Crystal	Symmetry	System	Method	Remark	Result	experiment
Pd5 Se1 Y1	P4/mmm	ε_[001] = +3%, uniaxial	v2-sregTM	-	R(589 nm) 53.83 %; index of refraction n for 589 nm light 3.146; extinction coefficient k at 589 nm 3.172; index of refraction n for 193 nm light 1.313; extinction coefficient k at 193 nm 1.703	-
K3Na2SnP3	Cmce	Ni on Sn's site	r2SCAN+rVV10 with HSE06 band edges	-	ε(2+/+) − Ev 0.36 eV; Ec − ε(2+/+) 1.46 eV; ε(+/0) − Ev 0.64 eV; donor ionization energy (+/0) 1.18 eV; acceptor ionization energy (0/-) 0.95 eV; Ec − ε(0/-) 0.88 eV	-
ordered Ge0.125Si0.875	Cm	-	DFT (PBEsol)	without LO-TO splitting	maximum zone-center phonon frequency (no LO-TO splitting) 501 cm^-1	-
La2 O5 Pd1 Ra1	P4/mbm	-	DFT (r2SCAN)	-	shortest Pd–O distance 2.02 Å; shortest La–O distance 2.36 Å; shortest Ra–O distance 2.99 Å	-
Mo1 Ni3	Pm-3m	-	DFT (r2SCAN)	doubtful: it includes the strain energy of another functional's geometry	formation enthalpy 0.12 eV per atom	-
Ag1 Al1 Ga4 Se8	P-42m	-	SevenNet-l3i5+D3(BJ) (machine-learned potential)	-	lowest optical phonon frequency at Γ (imaginary shown as negative) 39.80 cm^-1	-
Au1 Ca6 Zn5	Cmmm	-	DFT (r2SCAN)	-	incompressibility 40 GPa	-
Na1 Pu1 Rb1 S3	P2_1/m	-	r2SCAN+rVV10	-	magnitude of ms(Pu) with SOC 3.78 μ_B; total spin moment (SOC included) 3.86 μB per formula unit	-
Ni3 Si2 Zn1	P1	-	DFT (r2SCAN)	-	formation enthalpy -0.43 eV per atom	-
CsPbAsS4	P21	-	r2SCAN+rVV10	-	mean energy of the filled arsenic 4s states measured from the valence band edge -12.90 eV; occupation n_4p per As atom 2.7; occupation n_3p per S atom 4.7; mean energy of the filled sulfur 3p states measured from the valence band edge -1.85 eV	-
Si2N2O(110)/cubic ZrO2(110)	-	-	r2SCAN+rVV10 with HSE06 band edges	-	valence band lineup (Si2N2O measured from ZrO2) 0.46 eV; conduction band lineup (Si2N2O measured from ZrO2) 2.12 eV	-
Au1 Ba1 Ca1 Si3	Fmmm	-	DFT (r2SCAN)	-	formation enthalpy -0.64 eV per atom	-
Ga5 Rh2	C2/c	-	DFT (r2SCAN)	-	average DOS within approximately ±0.4 eV of the Fermi level 0.215 states/eV per atom	-
Ca6 Pd1 Sr2	Fm-3m	-	DFT (r2SCAN)	-	ħω_p (intraband, unscreened) 3.13 eV; lowest plasmon excitation energy 4.33 eV; spectral width of the transmission window above the plasmon 0.00 eV; plasmonic quality factor −ε1/ε2 at 633 nm 1.6; absorptance averaged over the solar spectrum in the opaque limit 30 %; light transmittance τv of a 10 nm layer 61 %	-
Cs2Ni3Se4	Fmmm	-	HSE06 + SOC	-	Seebeck coefficient Sa of the undoped material at 900 K 116 uV/K; Sb (undoped, 900 K) 354 uV/K; c-axis Seebeck coefficient αc (undoped, T = 900 K) -1227 uV/K	-
2H-tungsten diselenide	-	Ga-for-W substitution	DD-RSH-CAM	further charges may be stable	zero-phonon energy for electron capture at a centre of charge 0 0.93 eV; E_rel (e⁻ capture at q = 0) 0.08 eV; Eem (radiative e⁻ capture, initial charge 0) 0.85 eV; emission FWHM at 300 K for electron capture in charge state 0 0.15 eV	-
Ba6 S8 Zr1	Fm-3m	p-type conduction	r2SCAN + SOC	-	Seebeck coefficient at 600 K and a carrier concentration of 1e+18 cm⁻³ 771 uV/K; Seebeck coefficient at 600 K and a carrier concentration of 1e+19 cm⁻³ 572 uV/K; Seebeck coefficient at 600 K and a carrier concentration of 1e+20 cm⁻³ 374 uV/K; Seebeck coefficient at 600 K and a carrier concentration of 1e+21 cm⁻³ 179 uV/K	-
TaNb2B2	P4/mbm	-	DFT (r2SCAN)	-	shear modulus G 186 GPa; Young's modulus 450 GPa; Poisson's ratio (μ) 0.21; mass density 10.2 g cm⁻³; modulus of hydrostatic compression 255 GPa; elastic anisotropy index Aᵁ 0.05	-
As1 Cl6 Na2 Tl1	R3	-	r2SCAN+rVV10	-	energy offset between the first and second valence bands 1.01 eV	-
K1 O12 P1 S2 Sb2	P-1	n-type conduction	HSE06 + SOC	-	Seebeck coefficient at 300 K and a carrier concentration of 1e+18 cm⁻³ -616 uV/K; Seebeck coefficient at 300 K and a carrier concentration of 1e+19 cm⁻³ -418 uV/K; Seebeck coefficient at 300 K and a carrier concentration of 1e+20 cm⁻³ -221 uV/K; Seebeck coefficient at 300 K and a carrier concentration of 1e+21 cm⁻³ -63 uV/K	-
nickel dioxide (NiO2)	R-3m	at T = 600 K	r2SCAN+U+rVV10	-	median heat-carrier speed in the least thermally conductive direction 1.8 km/s; median τ of heat-carrying phonons along the direction of lowest κ 16 ps	-
Ba1 Bi1 C2 O6	C2/c	-	DFT (r2SCAN)	-	magnitude of the Bi quadrupole coupling constant 1325 MHz; highest pure quadrupole resonance frequency of bismuth 220 MHz; asymmetry parameter η of the C EFG tensor 0.29	-
Ag3 Ba1 F12 Na4	Im-3	-	DFT (r2SCAN)	-	zz component of the Ba electric-field-gradient tensor in its principal axis system 0.00 ×10²¹ V/m²; zz component of the F electric-field-gradient tensor in its principal axis system 10.2 ×10²¹ V/m²; asymmetry parameter η of the F EFG tensor 0.04	-
P12 Ru4 Th1	Im-3	n-type conduction	HSE06 + SOC	-	Seebeck coefficient at 600 K and a carrier concentration of 1e+18 cm⁻³ 75 uV/K; Seebeck coefficient at 600 K and a carrier concentration of 1e+19 cm⁻³ -398 uV/K; Seebeck coefficient at 600 K and a carrier concentration of 1e+20 cm⁻³ -370 uV/K; Seebeck coefficient at 600 K and a carrier concentration of 1e+21 cm⁻³ -177 uV/K	-
Ag1 Mg5 Sc4	P4/mmm	-	DFT (r2SCAN)	-	occupation n_3d per Sc atom 2.1; Sc 3d-band center vs. EF (occupied states) -0.87 eV; occupation n_4d per Ag atom 9.9; Ag 4d-band center vs. EF (occupied states) -5.16 eV	-
YFeO3	R3c	-	hybrid DFT (HSE06)	-	calculated smallest direct band-gap energy Eg,dir 4.05 eV	YFeO3 (Pnma): band gap 2.6 eV
La2Co2In	Pbam	-	DFT (r2SCAN)	-	zz component of the In electric-field-gradient tensor in its principal axis system 5.87 ×10²¹ V/m²; asymmetry parameter η of the In EFG tensor 0.34; magnitude of the In quadrupole coupling constant 110 MHz; highest pure quadrupole resonance frequency of indium 18.1 MHz	-
I4/mcm Ta2Si(101) on P4/nmm LiOH(001)	-	-	r2SCAN+rVV10	-	shortest distance across the interface 2.15 Å; interface dipole potential step ΔV 3.54 eV	-
antiperovskite Sr3SnO(1 1 0)	-	outermost layer a half-occupied layer of Sr, subsurface SrSnO	r2SCAN+rVV10	-	E_vac − EF 1.83 eV	-
KNaTaCl6	P-31c	-	r2SCAN+rVV10	-	V/N 28.4 A^3/atom	-
Co2 Mn1 Nb1	Fm-3m	-	DFT (r2SCAN)	-	formation enthalpy -0.23 eV per atom	-
L12 MnPt3	Pm-3m	-	DFT (r2SCAN)	-	mean Bader basin volume V_Bader of Mn 9.5 Å³; mean Bader basin volume V_Bader of Pt 16.7 Å³	-